Simulation summary

formula	space group	theory	L*	a* value	yellowness (b*)	C* value in CIELAB color space
Mg4Cu3Ag	P4/mmm, no. 123	r²SCAN	92	-4	-1	4
Ca2LaCu2Zn2Si4	Immm, no. 71	r²SCAN	71	2	-9	9